Gd<sub>2</sub>BiO<sub>2</sub> (103) on top of K (110) / r2SCAN+rVV10 / work of separation 0.651 J/m² / shortest distance across 2.63 Å / contact potential 1.37 eV
NaYGeO4 in Pnma, (101) surface, ending in half a plane of Na over 3 O, from the bulk band edges / HSE06 / surface ionization energy 6.29 eV
Hf<sub>2</sub>InSb<sub>3</sub> in P-4m2 / r2SCAN / bulk modulus 95 GPa
K3AuO in Pm-3m, (100) surface, ending in K2O over KAu, from the bulk band edges / r2SCAN+rVV10 / surface ionization energy 2.65 eV